First-principles data

orthorhombic AsCdPSn (space group I212121) by r2SCAN meta-GGA → cell volume V 429.8 Å³, number of atoms in the cell 16, volume per atom 26.86 Å³
tetragonal Pt4S (platinum sulfide) (space group P-421c) by r2SCAN meta-GGA → conventional cell volume 153.2 Å³, number of atoms in the cell 10